Task: estimate the DFT-r2SCAN result for Ge as a dilute alloying solute in monoclinic MgHf$_5$N$_6$ (space group No. 12).
Answer: heat of solution of Ge 3.43 eV, heat of solution of Ge at saturation 3.59 eV and change of volume by one atom of Ge 15.9 Å³